DFT results

Crystal	Space group	Theory	Result
U₃As₅S	Pmmn, #59	r2SCAN meta-GGA	cell volume 390.8 Å³; number of formula units Z 2
Mo₄Ta₃Ti₂	P3̄m1, #164	r2SCAN meta-GGA	cell volume (Z = 1) 148.3 Å³
Nb₂BS MAX phase	-	r2SCAN meta-GGA	cell volume (Z = 2) 113.7 Å³
post-perovskite PtCaO₃	-	r2SCAN meta-GGA	cell volume (20 atoms) 228.4 Å³; volume per atom 11.42 Å³
In₂PtMg₂	P4/mmm, #123	r2SCAN meta-GGA	cell volume (10 atoms) 203.8 Å³
GaAg₂SrSi	I4mm, #107	r2SCAN meta-GGA	cell volume 209.7 Å³; number of formula units Z 2
MoHfN₂	P6̄m2, #187	r2SCAN meta-GGA	cell volume 50.38 Å³; number of formula units Z 1; volume per atom 12.60 Å³
CoRu₂Hf₃As₃	Amm2, #38	DFT (PBE)	cell volume (Z = 2) 285.9 Å³